Calculated properties

crystal & symmetry & theory & result \\
\hline
ordered GaAs0.75P0.25 & P-43m, No. 215 & r2SCAN+rVV10 & volume of the conventional unit cell (8 atoms) 174.9 Å³ \\
ordered inverse spinel magnesium orthotitanate & - & r2SCAN & unit cell volume (28 atoms) 300.2 Å³ \\
MgAg2 & I4/mmm & r2SCAN & unit-cell volume 106.1 Å³; number of formula units Z 2; volume per atom 17.68 Å³ \\
SiSn & Imm2, No. 44 & PBEsol & conventional cell volume 321.1 Å³; number of formula units Z 6; volume per atom 26.76 Å³ \\
PdCo6Sn4 & P3m1, No. 156 & PBEsol & cell volume (Z = 1) 161.2 Å³ \\
RhNiCu4 & P4/mmm, No. 123 & LDA & unit cell volume 67.33 Å³; number of atoms in the cell 6 \\
FePt2Ni & P4/mmm, No. 123 & PET-OMat-S (machine-learned potential) & cell volume V (Z = 1) 52.79 Å³ \\
LaLu5Sc2O12 & Cm, No. 8 & PBEsol & cell volume (Z = 2) 527.2 Å³ \\
ordered In0.2Ga0.4Al0.4As & R3m, No. 160 & r2SCAN & cell volume (hexagonal axes) 717.0 Å³; number of atoms in the cell 30 \\
ZrNbN2 & P-6m2 & PET-OMat-S (machine-learned potential) & unit cell volume 53.86 Å³; number of formula units Z 1 \\
Ge2SiN4 & Cc & SevenNet-0 (machine-learned potential) & volume of the conventional unit cell 305.9 Å³; number of atoms in the cell 28 \\
ruthenium metal (Ru) & Fm-3m, No. 225 & PBE & unit cell volume 55.28 Å³; number of atoms in the cell 4 \\
MgInSi & P2_1/m, No. 11 & r2SCAN & cell volume V 131.8 Å³; number of atoms in the cell 6 \\
YScP & I4/mmm, No. 139 & r2SCAN & unit cell volume (Z = 4) 251.6 Å³; volume per atom 20.97 Å³ \\
YNMO (Y2NiMnO6) & P2_1/c, No. 14 & r2SCAN & volume of the conventional unit cell (Z = 2) 215.4 Å³; volume per atom 10.77 Å³ \\
PtSnS & Pca2_1, No. 29 & r2SCAN+rVV10 & unit cell volume (12 atoms) 231.2 Å³ \\